DFT results

| compound | space group | functional | result |
|---|---|---|---|
| YAl₄ | Imma, #74 | DFT-r2SCAN | E above hull 17 meV/atom; energy of cohesion 4.06 eV per atom; total density of states (TDOS) at E_F 0.26 per eV per atom; bare linear specific-heat coefficient γ_b 3.10 mJ/(mol K²); mass density 3.47 g/cm3 |
| MgCoAl₃ | Pnma, #62 | DFT-r2SCAN | E above hull 114 meV/atom; energy of cohesion 3.62 eV per atom; total density of states (TDOS) at E_F 0.60 per eV per atom; bare linear specific-heat coefficient γ_b 7.00 mJ/(mol K²); mass density 3.39 g/cm3 |
| PdRuTe₄ | P2₁/c, #14 | DFT-r2SCAN | E above hull 54 meV/atom; energy of cohesion 3.56 eV per atom; total density of states (TDOS) at E_F 0.72 per eV per atom; bare linear specific-heat coefficient γ_b 10.20 mJ/(mol K²); mass density 8.43 g/cm3; E_form (SOC) -0.303 eV per atom |
| Ti₂IrAu₂ | Cmmm, #65 | DFT-r2SCAN | E above hull 93 meV/atom; energy of cohesion 5.25 eV per atom; total density of states (TDOS) at E_F 0.69 per eV per atom; bare linear specific-heat coefficient γ_b 8.15 mJ/(mol K²); mass density 13.64 g/cm3; E_form (SOC) -0.590 eV per atom |
| Pd₁₂In₃Ge | P4/mmm, #123 | DFT-r2SCAN | E above hull 47 meV/atom; energy of cohesion 4.21 eV per atom; total density of states (TDOS) at E_F 0.67 per eV per atom; bare linear specific-heat coefficient γ_b 25.4 mJ/(mol K²); mass density 11.21 g/cm3 |
| Ba₂Pt₆SiB | R-3m, #166 | DFT-r2SCAN | E above hull 46 meV/atom; energy of cohesion 5.67 eV per atom; total density of states (TDOS) at E_F 0.33 per eV per atom; bare linear specific-heat coefficient γ_b 7.7 mJ/(mol K²); mass density 12.91 g/cm3; E_form (SOC) -0.725 eV per atom |
| Ag₂AlSnTe₄ | I-4, #82 | r²SCAN+rVV10 | E above hull 96 meV/atom; energy of cohesion 3.15 eV per atom; total density of states (TDOS) at E_F 0.56 per eV per atom; bare linear specific-heat coefficient γ_b 10.48 mJ/(mol K²); mass density 5.50 g/cm3; E_form (SOC) -0.200 eV per atom |
| MnNiPdGa | F-43m, #216 | DFT-r2SCAN | E above hull 65 meV/atom; energy of cohesion 4.14 eV per atom; total density of states (TDOS) at E_F 0.57 per eV per atom; bare linear specific-heat coefficient γ_b 5.40 mJ/(mol K²); mass density 8.98 g/cm3 |